First-principles data

LaPbSn<sub>2</sub> in P4/mmm, No. 123
functional: PET-OMAD-S (machine-learned potential)
unit-cell volume: 110.4 Å³
number of atoms in the cell: 4

TlF (thallium fluoride) in I-43d, No. 220
functional: r2SCAN+rVV10
unit-cell volume: 606.5 Å³
number of formula units Z: 12

GeO<sub>2</sub> (germanium dioxide) in P6<sub>3</sub>/mmc, No. 194
functional: PBEsol
unit-cell volume (Z = 4): 250.1 Å³

N<sub>2</sub>NbTi in P-6m2, No. 187
functional: PBEsol
unit-cell volume: 40.41 Å³
number of atoms in the cell: 4